Simulation summary

With r2SCAN meta-GGA, we obtain for Y12Ni6Pb (Im-3) an average Bader volume of Y of 20.3 Å³, an average Bader volume of Ni of 26.3 Å³ and an average Bader volume of Pb of 48.5 Å³.
Calculations on interstitial H in TlAlSiO4 (Pnma) (in the growth that favours it most) with r2SCAN with HSE06 band edges yield a formation energy E_f of the defect with charge +1 for a Fermi level at the top of the valence band of -2.23 eV and a formation energy E_f of the defect with charge -1 for a Fermi level at the top of the valence band of 5.76 eV.
Calculations on YMn2Al2C (P4/mmm) with r2SCAN meta-GGA yield a total magnetic moment per atom of 0.0 μB per atom.
With r2SCAN meta-GGA, we obtain for Ba2Yb(BO3)2Cl (P21/m) a ratio of bulk modulus to shear modulus of 2.28, a longitudinal sound velocity vL of 4.80 km s⁻¹, a transverse acoustic velocity of 2.53 km s⁻¹, a Debye velocity of 2.83 km s⁻¹, a Debye temperature θD of 336 K and a κL,min of 0.87 W m-1 K-1.
Calculations on Cu(NH3)Cl (I213) with r2SCAN+rVV10 yield an average Bader charge of Cu of 0.52 e, an average Bader charge of N of -1.17 e, an average Bader charge of H of 0.44 e and an average Bader charge of Cl of -0.66 e.
Calculations on TbWC2 (Pnma) with r2SCAN meta-GGA yield a shear elastic modulus of 121 GPa and an elastic modulus (E) of 306 GPa.
Calculations on CaMgGa2Al (I-4m2) with HSE06 hybrid DFT yield a density of states within about 0.2 eV of the Fermi energy of 0.186 states/eV per atom.
With r2SCAN meta-GGA, we obtain for Ba2CaMg16 (R3m) (remark: metallic, and in good metals electrons carry most of the heat) a ratio of bulk modulus to shear modulus of 1.58, a longitudinal sound velocity vL of 5.05 km s⁻¹, a transverse acoustic velocity of 2.96 km s⁻¹, a Debye velocity of 3.28 km s⁻¹, a Debye temperature θD of 323 K and a κL,min of 0.67 W m-1 K-1.
With r2SCAN meta-GGA, we obtain for RbSr2Nb3O10 (P4/mmm) an electron effective mass for density of states calculations of 0.89 m_0, an effective density of states in the conduction band at 300 K of 2.1e+19 per cm³, a CB1–CB2 separation of 0.50 eV, a hole effective mass mp* of 3.6 m_0, a mh* (DOS) of 8.1 m_0 and a VB effective density of states at 300 K of 5.8e+20 per cm³.
With r2SCAN meta-GGA, we obtain for Bi12SiO20 (I23) a C11 of 91.1 GPa, a C12 of 35.0 GPa and a C44 of 29.9 GPa. Experimentally, it has a C11 of 129 GPa (sillenite), a C12 of 30.2 GPa and a C44 of 24.7 GPa.
Calculations on NbS2Br2 (C2/m) with r2SCAN+rVV10 shifted to the HSE06 gap yield a RI at 589 nm (close to the ab-plane normal) of 2.45, a refractive index n at 10° from [100] (λ = 589 nm) of 2.65 and a refractive index along the b axis at 589 nm of 2.77.
With rev-vdW-DF2, we obtain for a 2D form of GeTe a valence band maximum below the vacuum level of 4.8 eV.